Simulation summary

At the SevenNet-0 (machine-learned potential) level, Ti$_{2}$TaPd$_{3}$SiGe$_{2}$ in Pm, no. 6 shows a volume of the conventional unit cell of 141.7 Å³, a number of atoms in the cell of 9 and a volume per atom of 15.74 Å³.
At the SevenNet-0+D3(BJ) (machine-learned potential) level, In2BiSb in P-4m2 shows a cell volume (Z = 1) of 146.9 Å³.